* KZnScTe3 (space group Cmcm): r2SCAN+rVV10 mean Bader effective charge QB of K 0.81 e, mean Bader effective charge QB of Zn 0.52 e, mean Bader effective charge QB of Sc 1.71 e, mean Bader effective charge QB of Te -1.01 e
* Fr2RbHg2F7 (francium rubidium mercury fluoride) (space group #139): r²SCAN mean Bader effective charge QB of Fr 0.93 e, mean Bader effective charge QB of Rb 0.92 e, mean Bader effective charge QB of Hg 1.29 e, mean Bader effective charge QB of F -0.77 e
* KPb2YI8 (space group P2/m): r2SCAN+rVV10 mean Bader effective charge QB of K 0.82 e, mean Bader effective charge QB of Pb 1.05 e, mean Bader effective charge QB of Y 1.98 e, mean Bader effective charge QB of I -0.61 e
* C10H6Cl4CuF2N2 (space group P-1): r2SCAN+rVV10 mean Bader effective charge QB of Cu 1.05 e, mean Bader effective charge QB of C 0.37 e, mean Bader effective charge QB of N -1.29 e, mean Bader effective charge QB of H 0.15 e, mean Bader effective charge QB of Cl -0.41 e, mean Bader effective charge QB of F -0.69 e
* AlGeTe (space group #166): r2SCAN+rVV10 mean Bader effective charge QB of Al 1.90 e, mean Bader effective charge QB of Ge -0.55 e, mean Bader effective charge QB of Te -1.35 e
* C28H36S2 (space group #2): r2SCAN+rVV10 mean Bader effective charge QB of C -0.02 e, mean Bader effective charge QB of H 0.01 e, mean Bader effective charge QB of S 0.19 e
* C16H17IN2O3 (space group #2): r2SCAN+rVV10 mean Bader effective charge QB of C 0.27 e, mean Bader effective charge QB of H 0.12 e, mean Bader effective charge QB of O -1.25 e, mean Bader effective charge QB of N -1.34 e, mean Bader effective charge QB of I 0.16 e
* Ca2MgN (calcium magnesium nitride) (space group #166): r²SCAN mean Bader effective charge QB of Ca 1.33 e, mean Bader effective charge QB of Mg -0.64 e, mean Bader effective charge QB of N -2.02 e
* La4Rh7As6 (lanthanum rhodium arsenide) (space group #229): r²SCAN mean Bader effective charge QB of La 1.57 e, mean Bader effective charge QB of Rh -0.43 e, mean Bader effective charge QB of As -0.55 e
* Cs4CeY3Se8 (cesium cerium yttrium selenide) (space group #166): r2SCAN+rVV10 mean Bader effective charge QB of Cs 0.77 e, mean Bader effective charge QB of Ce 1.81 e, mean Bader effective charge QB of Y 1.98 e, mean Bader effective charge QB of Se -1.36 e
* ZrI2 (space group P-1): r2SCAN+rVV10 mean Bader effective charge QB of Zr 1.18 e, mean Bader effective charge QB of I -0.59 e
* ScI2Cl (space group #12): r2SCAN+rVV10 mean Bader effective charge QB of Sc 1.87 e, mean Bader effective charge QB of I -0.59 e, mean Bader effective charge QB of Cl -0.70 e